Computed values

Crystal  Space group  Functional  Result
Ca3SeO6  P21/c  r2SCAN  electric field gradient Vzz at Se 0.44 ×10²¹ V/m²; selenium electric field gradient (EFG) asymmetry parameter 0.92
LaY4Sc  C2/m  r2SCAN  electric field gradient Vzz at La -3.34 ×10²¹ V/m²; lanthanum electric field gradient (EFG) asymmetry parameter 0.51; absolute value of the nuclear quadrupole coupling constant of lanthanum 16.6 MHz; highest zero-field quadrupole resonance frequency of the La nuclei 3.47 MHz; electric field gradient Vzz at Sc -1.34 ×10²¹ V/m²; scandium electric field gradient (EFG) asymmetry parameter 0.29
KFe(NO₃)(PO₄)  P-1, no. 2  r²SCAN+U  electric field gradient Vzz at P -0.45 ×10²¹ V/m²; phosphorus electric field gradient (EFG) asymmetry parameter 0.17; electric field gradient Vzz at N 0.46 ×10²¹ V/m²; nitrogen electric field gradient (EFG) asymmetry parameter 0.52; absolute value of the nuclear quadrupole coupling constant of nitrogen 0.226 MHz; highest zero-field quadrupole resonance frequency of the N nuclei 0.199 MHz
Ra2Al2O5  Ima2  r2SCAN  electric field gradient Vzz at Ra 43.2 ×10²¹ V/m²; radium electric field gradient (EFG) asymmetry parameter 0.17
Pd₂Zn₃Al  C2/c, no. 15  r2SCAN  electric field gradient Vzz at Pd -4.21 ×10²¹ V/m²; palladium electric field gradient (EFG) asymmetry parameter 0.14; absolute value of the nuclear quadrupole coupling constant of palladium 67.2 MHz; highest zero-field quadrupole resonance frequency of the Pd nuclei 20.1 MHz; electric field gradient Vzz at Al -0.57 ×10²¹ V/m²; aluminum electric field gradient (EFG) asymmetry parameter 0.22
Pb₃HgO₃  R-3, no. 148  r²SCAN+rVV10  electric field gradient Vzz at Pb -44.7 ×10²¹ V/m²; lead electric field gradient (EFG) asymmetry parameter 0.43; electric field gradient Vzz at O -4.12 ×10²¹ V/m²; oxygen electric field gradient (EFG) asymmetry parameter 0.55; absolute value of the nuclear quadrupole coupling constant of oxygen 2.55 MHz; highest zero-field quadrupole resonance frequency of the O nuclei 0.727 MHz
YPt6In  P4/mmm  r2SCAN  electric field gradient Vzz at Y -0.03 ×10²¹ V/m²; electric field gradient Vzz at In -0.72 ×10²¹ V/m²; indium electric field gradient (EFG) asymmetry parameter 0.00; absolute value of the nuclear quadrupole coupling constant of indium 13.5 MHz; highest zero-field quadrupole resonance frequency of the In nuclei 2.24 MHz
Y₄AsTeSe₂  P2/m, no. 10  r²SCAN+rVV10  electric field gradient Vzz at As -0.59 ×10²¹ V/m²; arsenic electric field gradient (EFG) asymmetry parameter 0.41; absolute value of the nuclear quadrupole coupling constant of arsenic 4.46 MHz; highest zero-field quadrupole resonance frequency of the As nuclei 2.29 MHz; electric field gradient Vzz at Te 2.44 ×10²¹ V/m²; tellurium electric field gradient (EFG) asymmetry parameter 0.09
Cs2KFeCl6  Fm-3m  r²SCAN+U+rVV10  electric field gradient Vzz at Cs 0.00 ×10²¹ V/m²; electric field gradient Vzz at K 0.017 ×10²¹ V/m²; potassium electric field gradient (EFG) asymmetry parameter 0.00; absolute value of the nuclear quadrupole coupling constant of potassium 0.025 MHz; highest zero-field quadrupole resonance frequency of the K nuclei 0.012 MHz; electric field gradient Vzz at Fe 0.00 ×10²¹ V/m²
Ca₅Rh₂Ag₂  Cmce, no. 64  r2SCAN  electric field gradient Vzz at Rh 0.51 ×10²¹ V/m²; rhodium electric field gradient (EFG) asymmetry parameter 0.86; electric field gradient Vzz at Ag -2.45 ×10²¹ V/m²; silver electric field gradient (EFG) asymmetry parameter 0.23
LaAsSe3  Pnma  r2SCAN  electric field gradient Vzz at La -5.43 ×10²¹ V/m²; lanthanum electric field gradient (EFG) asymmetry parameter 0.67; absolute value of the nuclear quadrupole coupling constant of lanthanum 27.0 MHz; highest zero-field quadrupole resonance frequency of the La nuclei 5.52 MHz; electric field gradient Vzz at As -4.95 ×10²¹ V/m²; arsenic electric field gradient (EFG) asymmetry parameter 0.85
MoPdPt  Pnma, no. 62  r2SCAN  electric field gradient Vzz at Mo 2.32 ×10²¹ V/m²; absolute value of the nuclear quadrupole coupling constant of molybdenum 1.23 MHz; highest zero-field quadrupole resonance frequency of the Mo nuclei 0.368 MHz; electric field gradient Vzz at Pd -3.26 ×10²¹ V/m²; palladium electric field gradient (EFG) asymmetry parameter 0.21